Free holes in beta-barium hexafluorozirconate was studied in r2SCAN with spin–orbit coupling, where its highest power factor over relaxation time (300 K) equals 14 ×10¹⁰ W/(m K² s), its highest power factor over relaxation time (600 K) equals 20 ×10¹⁰ W/(m K² s) and its highest power factor over relaxation time (900 K) equals 20 ×10¹⁰ W/(m K² s). Electron carriers in La2Na2O10Ti3 (space group I4/mmm) was studied in HSE06 with spin–orbit coupling, where its highest power factor over relaxation time (300 K) equals 4.1 ×10¹⁰ W/(m K² s), its highest power factor over relaxation time (600 K) equals 7.9 ×10¹⁰ W/(m K² s) and its highest power factor over relaxation time (900 K) equals 11 ×10¹⁰ W/(m K² s). Within r2SCAN with spin–orbit coupling, free holes in O12Sc4Ti3 (space group P1) is found to have a highest power factor over relaxation time (300 K) of 17 ×10¹⁰ W/(m K² s), a highest power factor over relaxation time (600 K) of 20 ×10¹⁰ W/(m K² s) and a highest power factor over relaxation time (900 K) of 20 ×10¹⁰ W/(m K² s). Free holes in AlBCu2Se4 (space group I-4) was studied in HSE06 with spin–orbit coupling, where its highest power factor over relaxation time (300 K) equals 11 ×10¹⁰ W/(m K² s), its highest power factor over relaxation time (600 K) equals 37 ×10¹⁰ W/(m K² s) and its highest power factor over relaxation time (900 K) equals 59 ×10¹⁰ W/(m K² s). Within HSE06 with spin–orbit coupling, electron carriers in AlAs2KO7 (space group P-1) is found to have a highest power factor over relaxation time (300 K) of 2.9 ×10¹⁰ W/(m K² s), a highest power factor over relaxation time (600 K) of 7.9 ×10¹⁰ W/(m K² s) and a highest power factor over relaxation time (900 K) of 14 ×10¹⁰ W/(m K² s). Within r2SCAN with spin–orbit coupling, electron carriers in cubic rubidium lead fluoride is found to have a highest power factor over relaxation time (300 K) of 2.6 ×10¹⁰ W/(m K² s), a highest power factor over relaxation time (600 K) of 7.1 ×10¹⁰ W/(m K² s) and a highest power factor over relaxation time (900 K) of 13 ×10¹⁰ W/(m K² s). Within HSE06 with spin–orbit coupling, free holes in ordered Mg0.8Zn0.2Se (space group R3m) is found to have a highest power factor over relaxation time (300 K) of 2.6 ×10¹⁰ W/(m K² s) and a highest power factor over relaxation time (900 K) of 21 ×10¹⁰ W/(m K² s). Within r2SCAN with spin–orbit coupling, electrons in CaAu2SnSe4 (space group I222) is found to have a highest power factor over relaxation time (with a coefficient of at least 100 microvolt per K, 300 K) of 4.1 ×10¹⁰ W/(m K² s). Electron carriers in nordenskiöldine (B2CaO6Sn) was studied in HSE06 with spin–orbit coupling, where its highest power factor over relaxation time (300 K) equals 3.7 ×10¹⁰ W/(m K² s), its highest power factor over relaxation time (600 K) equals 11 ×10¹⁰ W/(m K² s) and its highest power factor over relaxation time (900 K) equals 20 ×10¹⁰ W/(m K² s). Within r2SCAN with spin–orbit coupling, free holes in Ca2OTe (space group P4/nmm) is found to have a highest power factor over relaxation time (300 K) of 9.6 ×10¹⁰ W/(m K² s), a highest power factor over relaxation time (600 K) of 20 ×10¹⁰ W/(m K² s) and a highest power factor over relaxation time (900 K) of 31 ×10¹⁰ W/(m K² s). Within r2SCAN with spin–orbit coupling, free holes in AgCuIn2Te4 (space group I-42m) (remark: The undoped crystal's own electrons and holes change the coefficient by 10 μV/K or more up to 10¹⁸ per cm³ at 300 K, up to 10¹⁹ at 600 K and up to 10²⁰ at 900 K, and the second set's often at heavier doping and lower temperature too. Those values, of which some even have their sign reversed, hang on the gap, and on giving electrons and holes the same relaxation time. r2SCAN usually makes a gap too narrow. HSE06 gives these bands a gap of 0.52 eV) is found to have a highest power factor over relaxation time (with a coefficient of at least 100 microvolt per K, 600 K) of 15 ×10¹⁰ W/(m K² s) and a highest power factor over relaxation time (with a coefficient of at least 100 microvolt per K, 900 K) of 32 ×10¹⁰ W/(m K² s). Within HSE06 with spin–orbit coupling, free holes in GaInSe2Te2Zn (space group C2) is found to have a highest power factor over relaxation time (300 K) of 8.5 ×10¹⁰ W/(m K² s), a highest power factor over relaxation time (600 K) of 26 ×10¹⁰ W/(m K² s) and a highest power factor over relaxation time (900 K) of 41 ×10¹⁰ W/(m K² s). Electron carriers in AuCsH3N (space group C2/c) was studied in HSE06 with spin–orbit coupling, where its highest power factor over relaxation time (300 K) equals 12 ×10¹⁰ W/(m K² s), its highest power factor over relaxation time (600 K) equals 25 ×10¹⁰ W/(m K² s) and its highest power factor over relaxation time (900 K) equals 39 ×10¹⁰ W/(m K² s). Within HSE06 with spin–orbit coupling, electron carriers in CuPdRbSe5 (space group P21/m) is found to have a highest power factor over relaxation time (300 K) of 5.2 ×10¹⁰ W/(m K² s), a highest power factor over relaxation time (600 K) of 12 ×10¹⁰ W/(m K² s) and a highest power factor over relaxation time (900 K) of 20 ×10¹⁰ W/(m K² s). Within r2SCAN with spin–orbit coupling, electron carriers in Hg2O3Zn (space group Cmc21) (remark: The undoped crystal's own electrons and holes change the coefficient by 10 μV/K or more up to 10¹⁹ per cm³ at 300 K, up to 10²⁰ at 600 K and up to 10²⁰ at 900 K, and the second set's often at heavier doping and lower temperature too. Those values hang on the gap, and on giving electrons and holes the same relaxation time. r2SCAN usually makes a gap too narrow. HSE06 gives these bands a gap of 0.08 eV) is found to have a highest power factor over relaxation time (with a coefficient of at least 100 microvolt per K, 600 K) of 8.0 ×10¹⁰ W/(m K² s). Within HSE06 with spin–orbit coupling, holes in monoclinic ZrO2 (space group P21/c) is found to have a highest power factor over relaxation time (300 K) of 15 ×10¹⁰ W/(m K² s), a highest power factor over relaxation time (600 K) of 28 ×10¹⁰ W/(m K² s) and a highest power factor over relaxation time (900 K) of 40 ×10¹⁰ W/(m K² s). Free holes in Au2S4SnSr (space group I222) was studied in HSE06 with spin–orbit coupling, where its highest power factor over relaxation time (300 K) equals 3.7 ×10¹⁰ W/(m K² s), its highest power factor over relaxation time (600 K) equals 9.6 ×10¹⁰ W/(m K² s) and its highest power factor over relaxation time (900 K) equals 16 ×10¹⁰ W/(m K² s). Within HSE06 with spin–orbit coupling, free holes in In2P2Sr (space group P63/mmc) is found to have a highest power factor over relaxation time (300 K) of 3.1 ×10¹⁰ W/(m K² s), a highest power factor over relaxation time (600 K) of 7.7 ×10¹⁰ W/(m K² s) and a highest power factor over relaxation time (900 K) of 12 ×10¹⁰ W/(m K² s). Free holes in S4SrY2 (space group Pnma) was studied in HSE06 with spin–orbit coupling, where its highest power factor over relaxation time (300 K) equals 4.9 ×10¹⁰ W/(m K² s), its highest power factor over relaxation time (600 K) equals 13 ×10¹⁰ W/(m K² s) and its highest power factor over relaxation time (900 K) equals 21 ×10¹⁰ W/(m K² s). Within r2SCAN with spin–orbit coupling, electron carriers in InSe3Si (space group P-31m) is found to have a highest power factor over relaxation time (with a coefficient of at least 100 microvolt per K, 300 K) of 1.6 ×10¹⁰ W/(m K² s) and a highest power factor over relaxation time (with a coefficient of at least 100 microvolt per K, 600 K) of 20 ×10¹⁰ W/(m K² s). Within r2SCAN with spin–orbit coupling, free holes in SrZn(OH)4·H2O (space group P-1) (remark: The holes are so heavy that they may hop rather than move in bands, which the calculation assumes) is found to have a highest power factor over relaxation time (300 K) of 14 ×10¹⁰ W/(m K² s), a highest power factor over relaxation time (600 K) of 15 ×10¹⁰ W/(m K² s) and a highest power factor over relaxation time (900 K) of 15 ×10¹⁰ W/(m K² s). Within r2SCAN with spin–orbit coupling, electron carriers in Ca(NH2)2 (calcium amide) (space group P21/c) is found to have a highest power factor over relaxation time (300 K) of 2.8 ×10¹⁰ W/(m K² s), a highest power factor over relaxation time (600 K) of 7.8 ×10¹⁰ W/(m K² s) and a highest power factor over relaxation time (900 K) of 14 ×10¹⁰ W/(m K² s). Free holes in PrBO3 (praseodymium borate) (space group Pnma) was studied in r2SCAN with spin–orbit coupling, where its highest power factor over relaxation time (300 K) equals 15 ×10¹⁰ W/(m K² s), its highest power factor over relaxation time (600 K) equals 32 ×10¹⁰ W/(m K² s) and its highest power factor over relaxation time (900 K) equals 43 ×10¹⁰ W/(m K² s). Within HSE06 with spin–orbit coupling, free holes in ordered AgInSe1.5S0.5 (space group C2) is found to have a highest power factor over relaxation time (300 K) of 7.6 ×10¹⁰ W/(m K² s), a highest power factor over relaxation time (600 K) of 25 ×10¹⁰ W/(m K² s) and a highest power factor over relaxation time (900 K) of 42 ×10¹⁰ W/(m K² s). Electron carriers in RbBF4 (rubidium tetrafluoroborate) (space group Pnma) was studied in HSE06 with spin–orbit coupling, where its highest power factor over relaxation time (600 K) equals 8.8 ×10¹⁰ W/(m K² s) and its highest power factor over relaxation time (900 K) equals 16 ×10¹⁰ W/(m K² s). Electron carriers in AlBiCdTe (space group R3m) was studied in HSE06 with spin–orbit coupling, where its highest power factor over relaxation time (300 K) equals 0.52 ×10¹⁰ W/(m K² s), its highest power factor over relaxation time (600 K) equals 2.0 ×10¹⁰ W/(m K² s) and its highest power factor over relaxation time (900 K) equals 4.9 ×10¹⁰ W/(m K² s). Free holes in O4PbZr (space group I41/a) was studied in HSE06 with spin–orbit coupling, where its highest power factor over relaxation time (300 K) equals 7.5 ×10¹⁰ W/(m K² s), its highest power factor over relaxation time (600 K) equals 23 ×10¹⁰ W/(m K² s) and its highest power factor over relaxation time (900 K) equals 37 ×10¹⁰ W/(m K² s). Within HSE06 with spin–orbit coupling, electron carriers in 2H-gallium(II) sulfide is found to have a highest power factor over relaxation time (300 K) of 29 ×10¹⁰ W/(m K² s), a highest power factor over relaxation time (600 K) of 55 ×10¹⁰ W/(m K² s) and a highest power factor over relaxation time (900 K) of 80 ×10¹⁰ W/(m K² s). Within HSE06 with spin–orbit coupling, electron carriers in alpha-Al2BaGe2 is found to have a highest power factor over relaxation time (300 K) of 3.9 ×10¹⁰ W/(m K² s), a highest power factor over relaxation time (600 K) of 12 ×10¹⁰ W/(m K² s) and a highest power factor over relaxation time (900 K) of 20 ×10¹⁰ W/(m K² s). Within r2SCAN with spin–orbit coupling, electron carriers in Ag2CdGeSeTe3 (space group Cm) (remark: The undoped crystal's own electrons and holes change the coefficient by 10 μV/K or more up to 10¹⁹ per cm³ at 600 K and up to 10¹⁹ at 900 K, and the second set's often at heavier doping and lower temperature too. Those values hang on the gap, and on giving electrons and holes the same relaxation time. r2SCAN usually makes a gap too narrow. HSE06 gives these bands a gap of 0.50 eV) is found to have a highest power factor over relaxation time (300 K) of 3.4 ×10¹⁰ W/(m K² s), a highest power factor over relaxation time (600 K) of 12 ×10¹⁰ W/(m K² s) and a highest power factor over relaxation time (900 K) of 22 ×10¹⁰ W/(m K² s). Free holes in O4Y2 (space group C2/m) was studied in r2SCAN with spin–orbit coupling, where its highest power factor over relaxation time (300 K) equals 25 ×10¹⁰ W/(m K² s), its highest power factor over relaxation time (600 K) equals 46 ×10¹⁰ W/(m K² s) and its highest power factor over relaxation time (900 K) equals 54 ×10¹⁰ W/(m K² s). Within HSE06 with spin–orbit coupling, free holes in BFH4NO4P (space group P213) (remark: The holes are so heavy that they may hop rather than move in bands, which the calculation assumes) is found to have a highest power factor over relaxation time (300 K) of 4.6 ×10¹⁰ W/(m K² s), a highest power factor over relaxation time (600 K) of 3.7 ×10¹⁰ W/(m K² s) and a highest power factor over relaxation time (900 K) of 3.1 ×10¹⁰ W/(m K² s).